DFT results

yttrium nickel telluride (YNi2Te3) [P2_1/m, #11] was studied in DFT-r2SCAN, where its wavelength of the dip in R(λ) equals 410 nm and its reflectance at the dip equals 28 %.
intermetallic LaScAu4 [P4/mmm, #123] was studied in DFT-r2SCAN, where its wavelength of the dip in R(λ) equals 580 nm and its reflectance at the dip equals 43 %.
Within DFT-r2SCAN, Zr3Ir2Cu [Cmmm] is found to have a wavelength of the dip in R(λ) of 430 nm and a reflectance at the dip of 33 %.
intermetallic Y4Pt5Cu [C2/m, #12] was studied in DFT-r2SCAN, where its wavelength of the dip in R(λ) equals 560 nm and its reflectance at the dip equals 46 %.
intermetallic CePd6Cd [P4/mmm, #123] was studied in DFT-r2SCAN, where its wavelength of the dip in R(λ) equals 610 nm and its reflectance at the dip equals 50 %.
calcium magnesium nitride (Ca2MgN) [R-3m, #166] was studied in DFT-r2SCAN, where its wavelength of the dip in R(λ) equals 400 nm and its reflectance at the dip equals 33 %.
Within DFT-r2SCAN, intermetallic Sc2HfRh4Zn [R-3m, #166] is found to have a wavelength of the dip in R(λ) of 490 nm and a reflectance at the dip of 35 %.
Sc3Ni2Al [Fd-3m] was studied in DFT-r2SCAN, where its wavelength of the dip in R(λ) equals 440 nm and its reflectance at the dip equals 49 %.
Within r2SCAN+rVV10, HfSbTe [Immm, #71] is found to have a wavelength of the dip in R(λ) of 460 nm and a reflectance at the dip of 41 %.
Within DFT-r2SCAN, intermetallic Sc2Zn16Al [R3m, #160] is found to have a wavelength of the dip in R(λ) of 620 nm and a reflectance at the dip of 59 %.
Within DFT-r2SCAN, intermetallic Y4Pt2In5 [P2/m, #10] is found to have a wavelength of the dip in R(λ) of 390 nm and a reflectance at the dip of 47 %.
Within DFT-r2SCAN, ZrPt3Zn2 [P-3m1] is found to have a wavelength of the dip in R(λ) of 430 nm and a reflectance at the dip of 44 %.
scandium indium phosphide (Sc3InP) [Pm-3m, #221] was studied in DFT-r2SCAN, where its wavelength of the dip in R(λ) equals 450 nm and its reflectance at the dip equals 36 %.
Within DFT-r2SCAN, intermetallic TiRh2Cu [Pmmn, #59] is found to have a wavelength of the dip in R(λ) of 650 nm and a reflectance at the dip of 52 %.
intermetallic VMnIrGa [I-4m2, #119] was studied in DFT-r2SCAN, where its wavelength of the dip in R(λ) equals 620 nm and its reflectance at the dip equals 52 %.
LaNb2O6 [C2/m] was studied in DFT-r2SCAN, where its wavelength of the dip in R(λ) equals 450 nm and its reflectance at the dip equals 9 %.